Calculated properties

Compound & Space group & Functional & Remark & Result \\
\hline
δ-Gd$_{2}$Si$_{2}$O$_{7}$ & Pnma & r²SCAN & - & Néel temperature T$_{N}$ 0.89 K; mean-field estimate of the ordering temperature 2.3 K; Curie–Weiss temperature -1.7 K; magnon band width 0.16 meV; maximum magnon velocity v$_{max}$ 0.050 km s⁻¹; slowest magnon speed 0.02 km s⁻¹ \\
Na$_{4}$CoO$_{3}$ & Cc & r2SCAN+U & - & Néel temperature T$_{N}$ 5.7 K; mean-field estimate of the ordering temperature 17 K; Curie–Weiss temperature -5.6 K; magnon band width 4.4 meV; maximum magnon velocity v$_{max}$ 1.3 km s⁻¹; slowest magnon speed 0.29 km s⁻¹ \\
GdCu$_{2}$ScO$_{2}$Se$_{2}$ & P4mm & r²SCAN & - & Néel temperature T$_{N}$ 4.6 K; mean-field estimate of the ordering temperature 11 K; Curie–Weiss temperature -10 K; magnon band width 0.80 meV; maximum magnon velocity v$_{max}$ 0.33 km s⁻¹ \\
V5Al3 & I4/mmm & r²SCAN & With all its spins parallel, the crystal lies 13 meV per spin above this order in r2SCAN, which is far less than in the model. So its spins don't follow the model, and none of these values can be relied on & Néel temperature T$_{N}$ 217 K; mean-field estimate of the ordering temperature 445 K; Curie–Weiss temperature -257 K; magnon band width 696 meV; maximum magnon velocity v$_{max}$ 130 km s⁻¹; slowest magnon speed 81 km s⁻¹ \\
LiPdCrO4 & Imma & r2SCAN+U & - & Néel temperature T$_{N}$ 68 K; mean-field estimate of the ordering temperature 103 K; Curie–Weiss temperature -93 K; magnon band width 19 meV; maximum magnon velocity v$_{max}$ 7.0 km s⁻¹; slowest magnon speed 4.9 km s⁻¹ \\
α-CoV$_{2}$O$_{6}$ & C2/m & r2SCAN+U & - & Néel temperature T$_{N}$ 6.4 K; mean-field estimate of the ordering temperature 8.9 K; Curie–Weiss temperature 5.1 K; magnon band width 2.4 meV; maximum magnon velocity v$_{max}$ 0.33 km s⁻¹ \\
perovskite GdGaO$_{3}$ & - & r²SCAN & - & Néel temperature T$_{N}$ 4.9 K; mean-field estimate of the ordering temperature 6.9 K; Curie–Weiss temperature -6.7 K; magnon band width 0.55 meV; maximum magnon velocity v$_{max}$ 0.17 km s⁻¹ \\
NaCoPO4 & Pnma & r2SCAN+U & - & Néel temperature T$_{N}$ 14 K; mean-field estimate of the ordering temperature 18 K; Curie–Weiss temperature -18 K; magnon band width 3.3 meV; maximum magnon velocity v$_{max}$ 1.9 km s⁻¹; slowest magnon speed 1.6 km s⁻¹ \\